formula, symmetry, case, method, remark, result
C11H7NO6, P-1, -, r²SCAN+rVV10 shifted to the HSE06 gap, -, refractive index at long wavelengths 1.86; electronic permittivity 3.48; refractive index at 589 nm 1.98; birefringence at long wavelengths 0.576; birefringence at 589 nm 0.744; Abbe number 7.9
Ba1 C4 Mg3 O12, "R32, rhombohedral", -, DFT-r2SCAN, -, vibrational free energy (50 K) 105 meV/atom; vibrational free energy (100 K) 104 meV/atom; vibrational free energy (200 K) 96 meV/atom; vibrational free energy (298 K) 83 meV/atom; vibrational free energy (600 K) 11 meV/atom; vibrational free energy (1000 K) -132 meV/atom
actinium aluminum rhodium oxide Ac2AlRhO6, "Fm-3m, cubic", -, DFT-r2SCAN, -, "electrons per atom (filled shells, Al 3p) 0.6; band centre from the valence band top (filled shells, Al 3p) -5.52 eV; electrons per atom (filled shells, Rh 4d) 7.2; band centre from the valence band top (filled shells, Rh 4d) -2.65 eV; electrons per atom (filled shells, Ac 6d) 1.0; band centre from the valence band top (filled shells, Ac 6d) -4.05 eV"
As2 O4 Pb1, "P2_1/c, monoclinic", at T = 600 K, DFT-r2SCAN, -, frequency below which heat is carried (50%) 25 cm-1; frequency below which heat is carried (90%) 556 cm-1
KNa2IrCl6, R3, -, r²SCAN+rVV10, -, electron mass (in the ab plane) 8.3 m_e; electron mass (along c) 7.8 m_e
silver cadmium aluminum telluride AgCd2AlTe4, "I-42m, tetragonal", "aluminum-site magnesium, defect formation energy minimized over growth conditions", r²SCAN+rVV10 with HSE06 band edges, -, formation energy with Fermi level in mid gap 0.23 eV
As2 O7 Ti1, "C2/c, monoclinic", "titanium-site holmium, defect formation energy minimized over growth conditions", r²SCAN with HSE06 band edges, further charges may be stable, formation energy with Fermi level in mid gap 2.27 eV
NaYbP2S6, P-1, -, DFT-r2SCAN, -, magnetisation 0.051 T; spin polarisation at Fermi level -77 %
Cd4 S2 Se1 Te1, "I-42m, tetragonal", holes in the valence band, r²SCAN+SOC, "The undoped crystal's own electrons and holes change the coefficient by 10 μV/K or more up to 10¹⁸ per cm³ at 900 K, and the second set's often at heavier doping and lower temperature too. Those values hang on the gap, and on giving electrons and holes the same relaxation time. r2SCAN usually makes a gap too narrow. HSE06 gives these bands a gap of 1.44 eV", Seebeck coefficient at 300 K (doping 1e+18 per cm³) 454 μV/K; Seebeck coefficient at 300 K (doping 1e+19 per cm³) 272 μV/K; Seebeck coefficient at 300 K (doping 1e+20 per cm³) 140 μV/K; Seebeck coefficient at 300 K (doping 1e+21 per cm³) 53 μV/K
O5 Si1 Zn2, "Imm2, orthorhombic", -, DFT-r2SCAN, -, volume 13.6 Å³ per atom
Na2CaP2O7, P-1, -, DFT-r2SCAN, -, strongest infrared line 1109 cm-1; strongest infrared line's intensity 1384 km/mol; total infrared intensity 6628 km/mol; highest polar longitudinal frequency 1206 cm-1
InTiSnCl6, C2, -, r²SCAN+U+rVV10, -, volume 28.2 Å³ per atom
Zr5Sn4, P63/mcm, -, DFT-r2SCAN, -, resistivity times mean free path along worst axis 31.9 ×10⁻¹⁶ Ω m²
SrSiO3, Pm-3m, "interstitial O, in the growth that favours it most", r²SCAN with HSE06 band edges, -, formation energy with Fermi level at valence band top (charge +2) 4.77 eV; formation energy with Fermi level at valence band top (charge 0) 4.20 eV; formation energy with Fermi level at valence band top (charge -1) 9.12 eV; formation energy with Fermi level at valence band top (charge -2) 13.04 eV
nickel tin germanide Ni9Sn2Ge, "P4/mmm, tetragonal", -, DFT-r2SCAN, -, mean Bader charge (Ni) -0.15 e; mean Bader charge (Sn) 0.58 e; mean Bader charge (Ge) 0.21 e
"Fm-3m RbF (100)/Fm-3m CaS (100) stack, lattice match 2", -, -, r²SCAN+rVV10 with HSE06 band edges, -, valence offset (film less substrate) -4.00 eV; conduction offset (film less substrate) 0.344 eV
intermetallic Cr2NiRh2, "C2/m, monoclinic", -, DFT-r2SCAN, -, width of hyperbolic range 0.00 eV; mean interband ε2 from 800 to 2500 nm 77
Cd1 Cl3 H3 O1, "Pnma, orthorhombic", -, r²SCAN+rVV10, -, bulk over shear modulus 2.25; longitudinal sound speed 2.88 km/s; transverse sound speed 1.52 km/s; mean sound speed 1.70 km/s; Debye temperature 199 K; minimum lattice thermal conductivity 0.51 W/(m K)
SrLa2Mn6Ge6, I4/mmm, -, DFT-r2SCAN, -, formation energy -0.60 eV per atom
yttrium iron tungsten oxide YFeW2O8, "P-1, triclinic", at T = 300 K, r²SCAN+U, -, lattice thermal conductivity (a) 3.5 W/(m K); lattice thermal conductivity (b) 2.2 W/(m K); lattice thermal conductivity (c) 2.4 W/(m K)
intermetallic MgGa8Al2, "P-1, triclinic", -, DFT-r2SCAN, -, mean Bader charge (Mg) 1.57 e; mean Bader charge (Ga) -0.34 e; mean Bader charge (Al) 0.59 e
Ba5Sb3, P63/mcm, -, r²SCAN+rVV10, -, percent change of axes for 1 percent of volume (a) 0.20; percent change of axes for 1 percent of volume (c) 0.61
amorphous Nb2O5, -, holes trapped by the film itself, DFT-HSE06, this method failed its lab check; a learned potential made the glass, standard deviation over sites of the transition level above valence band (+2/+1) 0.24 eV; standard deviation over sites of the transition level above valence band (+1/0) 0.15 eV; standard deviation over sites of the transition level above valence band (+2/0) 0.14 eV
VFe5Al2, I4/mmm, -, DFT-r2SCAN, -, formation energy -0.13 eV per atom